We ran r²SCAN+SOC on the (10-10) Mg3Y3PtPd2 surface [P-62m, No. 189] (19.0-Å-thick slab) and found that its E_vac − E_F is 3.12 eV.
We ran DFT-r2SCAN on Ba2MnZn2As2O2 [I4/mmm, No. 139] and found that its shear modulus G is 43.4 GPa, its modulus of elasticity is 107 GPa, its lateral contraction ratio ν is 0.24, its ρ_calc is 6.13 g/cm³, its bulk modulus (K) is 64.0 GPa and its A_U is 0.46.
When PuTeCl [P21/m] is calculated with r²SCAN+rVV10, the ΔE_hull is 49 meV per atom, the cohesive energy is 4.36 eV atom⁻¹, the ρ_calc is 6.97 g/cm³ and the formation energy per atom including spin-orbit coupling is -1.816 eV atom⁻¹.
We ran DFT-r2SCAN on La2NiCu3As4 [P-4m2, No. 115] and found that its ρ × λ (worst axis) is 55.4 ×10⁻¹⁶ Ω m².